First-principles data

Mn2As [P4/nmm] by DFT-PBEsol → cell volume V (Z = 2) 78.29 Å³
Hf2ZrN [Cmmm] by OFR2 → cell volume V (8 atoms) 138.5 Å³
PtGe4S2Se3 [R3m] by hybrid DFT (HSE06) → cell volume V (hexagonal axes) 602.8 Å³, number of formula units Z 3
ZnAlAsSe [Pmn2_1] by hybrid DFT (HSE06) → cell volume V 184.2 Å³, number of formula units Z 2
K3As [P63/mmc] by DFT (LDA) → cell volume V 272.7 Å³, number of formula units Z 2
cubic BaSnO3 [Pm-3m] by DFT-PBE → cell volume V (5 atoms) 72.87 Å³, volume per atom 14.57 Å³
Mo3S3Br [R-3] by DFT (r2SCAN) → cell volume V (hexagonal axes, Z = 6) 835.4 Å³
GeZr4O10 [I4/mmm] by r²SCAN+rVV10 → cell volume V 318.2 Å³, number of formula units Z 2
InSb3SeSTe4 [Pm] by rev-vdW-DF2 → cell volume V 302.0 Å³, number of formula units Z 1, volume per atom 30.20 Å³
AgHfZn4 [P6/mmm] by PET-OMAD-S (machine-learned potential) → cell volume V (6 atoms) 93.08 Å³
Na2FeOsO6 [P2_1/c] by DFT (r2SCAN) → cell volume V (20 atoms) 215.8 Å³
TaMoReS6 [Cm] by rev-vdW-DF2 → cell volume V (Z = 2) 325.4 Å³